[DFT-r2SCAN] IrMn3 in No. 194: maximum local magnetic moment = 3.75 μB, spontaneous magnetization = 0.83 T, modulus of the electron spin polarization P(E_F) = 33 %, energy advantage of parallel spin alignment over the best alternative arrangement = -333 meV per magnetic atom [experiment: IrMn3 (L12 (AuCu3 type), Pm-3m): ordered moment = 2.6 μB (for Mn)]
[DFT-PBEsol] MnTiH4 in No. 123: maximum local magnetic moment = 1.41 μB, spontaneous magnetization = 0.00 T, modulus of the electron spin polarization P(E_F) = 0.0 %, energy advantage of parallel spin alignment over the best alternative arrangement = -4 meV per magnetic atom
[r2SCAN+U] CaFeCrO4 in Pnma: maximum local magnetic moment = 3.96 μB, spontaneous magnetization = 0.32 T, energy advantage of parallel spin alignment over the best alternative arrangement = -47 meV per magnetic atom
[r2SCAN+U] TiKO2 in No. 166: maximum local magnetic moment = 0.68 μB, spontaneous magnetization = 0.00 T, energy advantage of parallel spin alignment over the best alternative arrangement = -18 meV per magnetic atom
[DFT-r2SCAN] Ga2Cr5Si in No. 140: maximum local magnetic moment = 2.94 μB, spontaneous magnetization = 0.00 T, modulus of the electron spin polarization P(E_F) = 0.0 %
[DFT-r2SCAN] K2CrO2 in Immm: maximum local magnetic moment = 2.86 μB, spontaneous magnetization = 0.00 T, energy advantage of parallel spin alignment over the best alternative arrangement = -22 meV per magnetic atom
[DFT-r2SCAN] InCo4Ce in No. 160 (remark: the magnetic order is undecided): maximum local magnetic moment = 1.81 μB, spontaneous magnetization = 0.00 T, modulus of the electron spin polarization P(E_F) = 0.0 %
[r2SCAN+rVV10] EuCuCl4 in Fddd: maximum local magnetic moment = 6.53 μB, spontaneous magnetization = 0.47 T, modulus of the electron spin polarization P(E_F) = 100 %
[r2SCAN+rVV10] Cu2K2CsCl7 in No. 68: maximum local magnetic moment = 0.51 μB, spontaneous magnetization = 0.00 T
[r2SCAN+rVV10] Mn5AsTe8 in No. 156: maximum local magnetic moment = 4.35 μB, spontaneous magnetization = 0.00 T, energy advantage of parallel spin alignment over the best alternative arrangement = -145 meV per magnetic atom
[r2SCAN+U] CdI2-type CoO2: maximum local magnetic moment = 1.04 μB, spontaneous magnetization = 0.00 T, energy advantage of parallel spin alignment over the best alternative arrangement = -18 meV per magnetic atom
[r2SCAN+U] CrScTl2F6 in No. 139: maximum local magnetic moment = 3.46 μB, spontaneous magnetization = 0.00 T, energy advantage of parallel spin alignment over the best alternative arrangement = -21 meV per magnetic atom